Simulation summary

compound & space group & functional & result \\
\hline
niobium tin carbide MAX phase & P6$_{3}$/mmc, hexagonal & LDA & unit-cell volume 122.1 Å³; number of formula units Z 2 \\
Na$_{2}$SrGeS$_{4}$ & I-42m, tetragonal & GGA-PBEsol & unit-cell volume (16 atoms) 377.9 Å³ \\
Cr$_{2}$O$_{3}$(AsO$_{4}$) & P2$_{1}$, monoclinic & r²SCAN+U & unit-cell volume (20 atoms) 292.6 Å³ \\
C$_{10}$H$_{8}$N$_{2}$S$_{2}$ & P2$_{1}$/c, monoclinic & PET-OMat-S+D3(BJ) (machine-learned potential) & unit-cell volume 458.7 Å³; number of atoms in the cell 44; volume per atom 10.43 Å³ \\
ST12 germanium & - & PET-OMat-S (machine-learned potential) & unit-cell volume (12 atoms) 260.0 Å³ \\
Rb$_{2}$CrBr$_{2}$Cl$_{2}$ & Cmce, orthorhombic & r²SCAN+U+rVV10 & unit-cell volume (Z = 4) 848.4 Å³; volume per atom 30.30 Å³ \\
cesium protactinium fluoride (Cs$_{2}$PaF$_{6}$) & Cmcm, orthorhombic & r²SCAN+rVV10 & unit-cell volume 700.2 Å³; number of atoms in the cell 36 \\
B2 ScRh & - & rVV10 & unit-cell volume 34.14 Å³; number of atoms in the cell 2; volume per atom 17.07 Å³ \\
intermetallic RhPdCuSn & F-43m, cubic & r²SCAN & unit-cell volume 239.4 Å³; number of atoms in the cell 16 \\
B33 ZrNi & - & vdW-DF-cx & unit-cell volume (8 atoms) 129.9 Å³; volume per atom 16.24 Å³ \\
Sr3Fe2PbO9 & P-3m1 & r²SCAN & unit-cell volume (Z = 1) 187.7 Å³ \\
SrGeSF & R-3m, rhombohedral & r²SCAN+rVV10 & unit-cell volume (hexagonal axes, Z = 6) 532.3 Å³ \\
ytterbium copper arsenide (YbCuAs) & P6$_{3}$/mmc, hexagonal & r²SCAN & unit-cell volume (6 atoms) 114.2 Å³ \\
MgSbSe$_{3}$ & R-3, rhombohedral & r²SCAN+D3(BJ) & unit-cell volume (hexagonal axes) 791.1 Å³; number of atoms in the cell 30; volume per atom 26.37 Å³ \\
magnesium sulfide (MgS$_{2}$) & P6$_{3}$/mmc, hexagonal & GGA-PBEsol & unit-cell volume 121.4 Å³; number of atoms in the cell 6 \\
GaBSb2 & P-4m2 & GGA-PBE & unit-cell volume (4 atoms) 95.05 Å³; volume per atom 23.76 Å³ \\
intermetallic Sr$_{3}$La & P6$_{3}$/mmc, hexagonal & r²SCAN & unit-cell volume 407.1 Å³; number of atoms in the cell 8 \\
intermetallic HfNb$_{3}$Co$_{8}$ & R3m, rhombohedral & r²SCAN & unit-cell volume (hexagonal axes) 473.4 Å³; number of formula units Z 3; volume per atom 13.15 Å³ \\
lanthanum cobalt germanide (LaCoGe) & I4$_{1}$md, tetragonal & GGA-PBE & unit-cell volume (Z = 4) 253.2 Å³ \\
WZ indium phosphide & - & GFN1-xTB (tight binding) & unit-cell volume (Z = 2) 106.8 Å³ \\
AgBi$_{2}$SbO$_{6}$ & Pm, monoclinic & r²SCAN+rVV10 & unit-cell volume 288.8 Å³; number of formula units Z 2 \\
ZrTeS & P3m1, trigonal & r²SCAN+rVV10 & unit-cell volume (Z = 1) 80.91 Å³ \\
CrB-type YGe & Cmcm, orthorhombic & HSE & unit-cell volume (8 atoms) 181.2 Å³ \\
intermetallic Sc$_{5}$Pb$_{4}$ & C2/m, monoclinic & GAM & unit-cell volume (18 atoms) 455.4 Å³ \\
tin ruthenium selenide (Sn$_{2}$RuSe$_{6}$) & C2/m, monoclinic & r²SCAN+rVV10 & unit-cell volume (126 atoms) 2928 Å³ \\
Mg3 S1 Se1 Te1 & No. 8 & PET-MAD-S 1.6 (machine-learned potential) & unit-cell volume 326.8 Å³; number of atoms in the cell 12 \\
strontium nickel silicide (Sr$_{2}$Ni$_{5}$Si$_{3}$) & P2$_{1}$/m, monoclinic & r²SCAN+rVV10 & unit-cell volume (20 atoms) 338.0 Å³ \\
In3AlSb4 & Pmm2 & GGA-PBEsol & unit-cell volume (8 atoms) 264.9 Å³ \\
lead cadmium sulfide (PbCd$_{2}$S$_{3}$) & P3m1, trigonal & MS0 & unit-cell volume (Z = 1) 171.4 Å³; volume per atom 28.56 Å³ \\
double perovskite K$_{2}$NaAlH$_{6}$ & - & HSE & unit-cell volume (Z = 4) 526.0 Å³ \\
ordered Hf$_{0.5}$Ti$_{0.5}$Ge & Pmma, orthorhombic & GGA-PBEsol & unit-cell volume 135.7 Å³; number of atoms in the cell 8 \\
Li4Pd3Bi3 & I-4m2 & r²SCAN & unit-cell volume (Z = 2) 392.2 Å³; volume per atom 19.61 Å³ \\